Computed values

crystal  symmetry  functional  result
K2BrCl  P4/mmm  PBEsol  cell volume V 131.9 Å³; number of formula units Z 1; volume per atom 32.98 Å³
TaGeSi  I4mm  SevenNet-0 (machine-learned potential)  unit cell volume (Z = 2) 95.35 Å³
Zn3MgS2Se2  R3m  LDA  volume of the conventional unit cell (hexagonal axes) 501.8 Å³; number of atoms in the cell 24
CoFeSc6  Amm2  PBEsol  conventional cell volume 309.9 Å³; number of formula units Z 2